Calculated properties

r²SCAN+rVV10 gives the bcc Cr(111)/hexagonal CdSe(10-10) interface (remark: this method failed a lab check: work of separation) an ideal work of separation (W$_{sep}$) of 2.08 J/m2.
TASK gives TiZr$_3$Ga$_2$ (Fmm2, orthorhombic) a DOS within ~0.2 eV of E$_F$ of 0.857 states/eV per atom.